DFT results

With r2SCAN+U, we obtain for Cu2Mn3Cr(PO4)6 [P1, #1] an electric field gradient V_zz at Cr of 3.78 ×10²¹ V/m², an electric field gradient asymmetry η at the chromium nucleus of 0.36, a Cr quadrupolar coupling magnitude of 13.7 MHz and a frequency of the uppermost Cr NQR line of 7.01 MHz. With r2SCAN+U+rVV10, we obtain for potassium bismuth vanadium chloride (KBiVCl6) [P-31c, #163] an electric field gradient V_zz at Cl of -8.03 ×10²¹ V/m², an electric field gradient asymmetry η at the chlorine nucleus of 0.78, a Cl quadrupolar coupling magnitude of 15.9 MHz and a frequency of the uppermost Cl NQR line of 8.69 MHz. Calculations on PbAuF5 [C2/c] with r2SCAN+rVV10 yield an electric field gradient V_zz at Pb of 22.9 ×10²¹ V/m² and an electric field gradient asymmetry η at the lead nucleus of 0.63. With r2SCAN+rVV10, we obtain for rubidium tantalum telluride (RbTaTe3) [P63/mmc, #194] an electric field gradient V_zz at Rb of 0.97 ×10²¹ V/m², an electric field gradient asymmetry η at the rubidium nucleus of 0.00, a Rb quadrupolar coupling magnitude of 3.12 MHz, a frequency of the uppermost Rb NQR line of 1.56 MHz, an electric field gradient V_zz at Ta of -14.7 ×10²¹ V/m² and an electric field gradient asymmetry η at the tantalum nucleus of 0.00. With r²SCAN, we obtain for the Mg-In-Ga compound MgInGa6 [P4/mmm, #123] an electric field gradient V_zz at Mg of -0.21 ×10²¹ V/m², an electric field gradient asymmetry η at the magnesium nucleus of 0.00, a Mg quadrupolar coupling magnitude of 1.01 MHz, a frequency of the uppermost Mg NQR line of 0.302 MHz, an electric field gradient V_zz at In of 2.12 ×10²¹ V/m² and an electric field gradient asymmetry η at the indium nucleus of 0.00. Calculations on ε-Cu15Si4 with r²SCAN yield an electric field gradient V_zz at Si of 0.12 ×10²¹ V/m² and an electric field gradient asymmetry η at the silicon nucleus of 0.00. Calculations on La8Bi3Te4Se [R-3m, #166] with r2SCAN+rVV10 yield an electric field gradient V_zz at Bi of -2.48 ×10²¹ V/m², an electric field gradient asymmetry η at the bismuth nucleus of 0.97, a Bi quadrupolar coupling magnitude of 25.3 MHz, a frequency of the uppermost Bi NQR line of 3.88 MHz, an electric field gradient V_zz at Se of 0.81 ×10²¹ V/m² and an electric field gradient asymmetry η at the selenium nucleus of 0.00. With r²SCAN, we obtain for calcium niobium fluoride (CaNbF6) [C2/m, #12] an electric field gradient V_zz at Ca of 0.22 ×10²¹ V/m², an electric field gradient asymmetry η at the calcium nucleus of 0.07, a Ca quadrupolar coupling magnitude of 0.216 MHz, a frequency of the uppermost Ca NQR line of 0.046 MHz, an electric field gradient V_zz at Nb of -13.7 ×10²¹ V/m² and an electric field gradient asymmetry η at the niobium nucleus of 0.02. Calculations on K2TlVTe4 [I-42m] with r2SCAN+rVV10 yield an electric field gradient V_zz at K of -1.76 ×10²¹ V/m², an electric field gradient asymmetry η at the potassium nucleus of 0.12, a K quadrupolar coupling magnitude of 2.56 MHz, a frequency of the uppermost K NQR line of 1.28 MHz, an electric field gradient V_zz at Tl of -9.85 ×10²¹ V/m² and an electric field gradient asymmetry η at the thallium nucleus of 0.00. Calculations on platinum silicide (PtSi) [Cmcm, #63] with r²SCAN yield an electric field gradient V_zz at Si of 3.31 ×10²¹ V/m² and an electric field gradient asymmetry η at the silicon nucleus of 0.87. With r²SCAN, we obtain for Ag5PTe2S4 [Amm2, #38] an electric field gradient V_zz at P of 0.56 ×10²¹ V/m², an electric field gradient asymmetry η at the phosphorus nucleus of 0.66 and an electric field gradient V_zz at Te of 51.4 ×10²¹ V/m². Calculations on C18H18Br2O10 [P-1] with r2SCAN+rVV10 yield an electric field gradient V_zz at Br of 75.1 ×10²¹ V/m², an electric field gradient asymmetry η at the bromine nucleus of 0.03, a Br quadrupolar coupling magnitude of 560 MHz and a frequency of the uppermost Br NQR line of 280 MHz.